Simulation summary

- Hf₅MnRh₄ (P4/mmm): r²SCAN (remark: metallic, and in good metals electrons carry most of the heat) bulk over shear modulus 3.10, longitudinal sound speed 4.47 km/s, transverse sound speed 2.12 km/s, mean sound speed 2.39 km/s, Debye temperature 277 K, minimum lattice thermal conductivity 0.74 W/(m K)
- Hf₆CoAs₂ (P-62m): r²SCAN (remark: metallic, and in good metals electrons carry most of the heat) bulk over shear modulus 1.66, longitudinal sound speed 4.56 km/s, transverse sound speed 2.63 km/s, mean sound speed 2.92 km/s, Debye temperature 328 K, minimum lattice thermal conductivity 0.78 W/(m K)
- SrPtIn5 (P4/mmm): r²SCAN (remark: metallic, and in good metals electrons carry most of the heat) bulk over shear modulus 1.94, longitudinal sound speed 3.45 km/s, transverse sound speed 1.91 km/s, mean sound speed 2.13 km/s, Debye temperature 217 K, minimum lattice thermal conductivity 0.47 W/(m K)
- AgCuPO₄ (I-4): r²SCAN bulk over shear modulus 2.47, longitudinal sound speed 4.80 km/s, transverse sound speed 2.46 km/s, mean sound speed 2.75 km/s, Debye temperature 351 K, minimum lattice thermal conductivity 0.99 W/(m K)
- Gd₂GeO₅ (Pnma): r²SCAN bulk over shear modulus 2.06, longitudinal sound speed 5.80 km/s, transverse sound speed 3.15 km/s, mean sound speed 3.51 km/s, Debye temperature 438 K, minimum lattice thermal conductivity 1.2 W/(m K)
- K2PbO3 (Cmc21): r²SCAN bulk over shear modulus 2.35, longitudinal sound speed 3.76 km/s, transverse sound speed 1.96 km/s, mean sound speed 2.19 km/s, Debye temperature 247 K, minimum lattice thermal conductivity 0.61 W/(m K)
- Ti₂Rh₂Sn (P4/mbm): r²SCAN (remark: metallic, and in good metals electrons carry most of the heat) bulk over shear modulus 2.79, longitudinal sound speed 5.44 km/s, transverse sound speed 2.68 km/s, mean sound speed 3.00 km/s, Debye temperature 353 K, minimum lattice thermal conductivity 0.93 W/(m K)
- Ca₂FeNbO₆ (P2₁/c): r²SCAN+U bulk over shear modulus 1.87, longitudinal sound speed 8.05 km/s, transverse sound speed 4.49 km/s, mean sound speed 5.00 km/s, Debye temperature 656 K, minimum lattice thermal conductivity 1.8 W/(m K)
- monazite-type terbium phosphate: r²SCAN bulk over shear modulus 2.03, longitudinal sound speed 6.12 km/s, transverse sound speed 3.34 km/s, mean sound speed 3.72 km/s, Debye temperature 492 K, minimum lattice thermal conductivity 1.4 W/(m K)
- pyrochlore dysprosium ruthenate: r²SCAN bulk over shear modulus 2.18, longitudinal sound speed 6.49 km/s, transverse sound speed 3.46 km/s, mean sound speed 3.87 km/s, Debye temperature 505 K, minimum lattice thermal conductivity 1.4 W/(m K)
- AgZn₆In (Pmm2): r²SCAN (remark: metallic, and in good metals electrons carry most of the heat) bulk over shear modulus 5.53, longitudinal sound speed 3.17 km/s, transverse sound speed 1.21 km/s, mean sound speed 1.37 km/s, Debye temperature 162 K, minimum lattice thermal conductivity 0.49 W/(m K)
- MnSeO3 (Pnma): r²SCAN+U bulk over shear modulus 2.06, longitudinal sound speed 5.47 km/s, transverse sound speed 2.97 km/s, mean sound speed 3.31 km/s, Debye temperature 426 K, minimum lattice thermal conductivity 1.2 W/(m K)
- La₂IrAg (P2₁/m): r²SCAN (remark: metallic, and in good metals electrons carry most of the heat) bulk over shear modulus 3.50, longitudinal sound speed 2.93 km/s, transverse sound speed 1.33 km/s, mean sound speed 1.50 km/s, Debye temperature 149 K, minimum lattice thermal conductivity 0.35 W/(m K)
- SrCoIn5 (P4/mmm): r²SCAN (remark: metallic, and in good metals electrons carry most of the heat) bulk over shear modulus 1.57, longitudinal sound speed 3.65 km/s, transverse sound speed 2.14 km/s, mean sound speed 2.37 km/s, Debye temperature 245 K, minimum lattice thermal conductivity 0.53 W/(m K)
- calcium amide (Ca(NH₂)₂) (P2₁/c): r²SCAN bulk over shear modulus 2.53, longitudinal sound speed 5.62 km/s, transverse sound speed 2.86 km/s, mean sound speed 3.21 km/s, Debye temperature 449 K, minimum lattice thermal conductivity 1.4 W/(m K)
- ZrGaAl (Pnma): r²SCAN (remark: metallic, and in good metals electrons carry most of the heat) bulk over shear modulus 1.48, longitudinal sound speed 6.20 km/s, transverse sound speed 3.69 km/s, mean sound speed 4.09 km/s, Debye temperature 468 K, minimum lattice thermal conductivity 1.1 W/(m K)
- Sc₅MgAu₆ (Immm): r²SCAN (remark: metallic, and in good metals electrons carry most of the heat) bulk over shear modulus 2.75, longitudinal sound speed 3.92 km/s, transverse sound speed 1.94 km/s, mean sound speed 2.18 km/s, Debye temperature 242 K, minimum lattice thermal conductivity 0.61 W/(m K)
- ZrRhSn (P-62m): r²SCAN (remark: metallic, and in good metals electrons carry most of the heat) bulk over shear modulus 2.56, longitudinal sound speed 5.11 km/s, transverse sound speed 2.59 km/s, mean sound speed 2.90 km/s, Debye temperature 324 K, minimum lattice thermal conductivity 0.80 W/(m K)
- Y3BC3 (Cmcm): r²SCAN (remark: metallic, and in good metals electrons carry most of the heat) bulk over shear modulus 2.22, longitudinal sound speed 6.30 km/s, transverse sound speed 3.34 km/s, mean sound speed 3.74 km/s, Debye temperature 449 K, minimum lattice thermal conductivity 1.2 W/(m K)
- RbO2H2F (P-421m): r²SCAN bulk over shear modulus 2.64, longitudinal sound speed 3.53 km/s, transverse sound speed 1.77 km/s, mean sound speed 1.98 km/s, Debye temperature 250 K, minimum lattice thermal conductivity 0.70 W/(m K)
- ReSi2O3(PO4)3 (P-1): r²SCAN bulk over shear modulus 0.99, longitudinal sound speed 5.21 km/s, transverse sound speed 3.42 km/s, mean sound speed 3.74 km/s, Debye temperature 469 K, minimum lattice thermal conductivity 1.2 W/(m K)
- Nb₅RuIr₄ (P4/mmm): r²SCAN (remark: metallic, and in good metals electrons carry most of the heat) bulk over shear modulus 3.07, longitudinal sound speed 5.23 km/s, transverse sound speed 2.49 km/s, mean sound speed 2.80 km/s, Debye temperature 333 K, minimum lattice thermal conductivity 0.90 W/(m K)
- C₁₂H₈CdN₂O₄S (P-42₁m): r²SCAN+rVV10 bulk over shear modulus 3.40, longitudinal sound speed 5.16 km/s, transverse sound speed 2.37 km/s, mean sound speed 2.67 km/s, Debye temperature 347 K, minimum lattice thermal conductivity 1.0 W/(m K)
- Ag₂MgInF₇ weberite: r²SCAN bulk over shear modulus 3.01, longitudinal sound speed 4.51 km/s, transverse sound speed 2.17 km/s, mean sound speed 2.44 km/s, Debye temperature 301 K, minimum lattice thermal conductivity 0.85 W/(m K)
- C₄H₁₀N₁₆O₈ (P-1): r²SCAN+rVV10 bulk over shear modulus 2.62, longitudinal sound speed 4.21 km/s, transverse sound speed 2.11 km/s, mean sound speed 2.37 km/s, Debye temperature 337 K, minimum lattice thermal conductivity 1.1 W/(m K)
- Nb₂Ni₃B₂ (Cmmm): r²SCAN (remark: metallic, and in good metals electrons carry most of the heat) bulk over shear modulus 1.99, longitudinal sound speed 7.05 km/s, transverse sound speed 3.87 km/s, mean sound speed 4.31 km/s, Debye temperature 576 K, minimum lattice thermal conductivity 1.7 W/(m K)
- Sc₄Ru₃Ir (I4/mmm): r²SCAN (remark: metallic, and in good metals electrons carry most of the heat) bulk over shear modulus 2.38, longitudinal sound speed 5.38 km/s, transverse sound speed 2.79 km/s, mean sound speed 3.12 km/s, Debye temperature 367 K, minimum lattice thermal conductivity 0.95 W/(m K)
- SrNbO3 (P4/mbm): r²SCAN (remark: metallic, and in good metals electrons carry most of the heat) bulk over shear modulus 2.00, longitudinal sound speed 7.17 km/s, transverse sound speed 3.93 km/s, mean sound speed 4.38 km/s, Debye temperature 553 K, minimum lattice thermal conductivity 1.5 W/(m K)
- CoIrSn₄ (P4/mmm): r²SCAN (remark: metallic, and in good metals electrons carry most of the heat) bulk over shear modulus 2.86, longitudinal sound speed 4.18 km/s, transverse sound speed 2.04 km/s, mean sound speed 2.30 km/s, Debye temperature 250 K, minimum lattice thermal conductivity 0.62 W/(m K)
- Sr₂Ni₄GeAs₃ (P-4m2): r²SCAN (remark: metallic, and in good metals electrons carry most of the heat) bulk over shear modulus 1.98, longitudinal sound speed 4.91 km/s, transverse sound speed 2.70 km/s, mean sound speed 3.01 km/s, Debye temperature 347 K, minimum lattice thermal conductivity 0.86 W/(m K)
- C8H13NO3S (P21): r²SCAN+rVV10 bulk over shear modulus 1.69, longitudinal sound speed 3.96 km/s, transverse sound speed 2.28 km/s, mean sound speed 2.53 km/s, Debye temperature 373 K, minimum lattice thermal conductivity 1.2 W/(m K)
- Sc₂CuAl₈ (P4/mmm): r²SCAN (remark: metallic, and in good metals electrons carry most of the heat) bulk over shear modulus 1.56, longitudinal sound speed 7.26 km/s, transverse sound speed 4.27 km/s, mean sound speed 4.73 km/s, Debye temperature 551 K, minimum lattice thermal conductivity 1.3 W/(m K)